Computed values

Formula, Space group, Method, Result
GeTeS, "P2₁/c, No. 14", r2SCAN+rVV10, cell volume V 357.0 Å³; number of atoms in the cell 12
Cu₂GaAlSe₂S₂, "C2, No. 5", r2SCAN, unit cell volume 320.0 Å³; number of formula units Z 2
AgZnGaTe3, C2221, r2SCAN+rVV10, volume of the conventional unit cell 706.3 Å³; number of formula units Z 4
InGa₂AsSb₂, "I4̄m2, No. 119", PBE, cell volume V 358.2 Å³; number of formula units Z 2
Ca₂NdN₂Cl, "P3̄m1, No. 164", vdW-DF-cx, unit cell volume 107.9 Å³; number of formula units Z 1
Pb₂BiSbSe₅, "Cm, No. 8", MS-B86bl, conventional cell volume 559.8 Å³; number of atoms in the cell 18
CmNiPb, "Pnma, No. 62", r2SCAN, unit cell volume 262.4 Å³; number of atoms in the cell 12
Hf₂IrZn, "P2₁/m, No. 11", r2SCAN, volume of the unit cell 145.5 Å³; number of formula units Z 2
Cu₂AgIn₄, "R3̄m, No. 166", PBEsol, unit cell volume (hexagonal axes) 425.7 Å³; number of formula units Z 3
ZrTiNbN₃, "I4mm, No. 107", PET-OMat-S (machine-learned potential), volume of the unit cell (12 atoms) 132.7 Å³
Mn₄Nb₂O₉, "P3̄c1, No. 165", r2SCAN+U, unit cell volume 351.0 Å³; number of formula units Z 2; volume per atom 11.70 Å³
FeOCl, Pmmn, vdW-DF-cx, volume of the conventional unit cell 96.84 Å³; number of atoms in the cell 6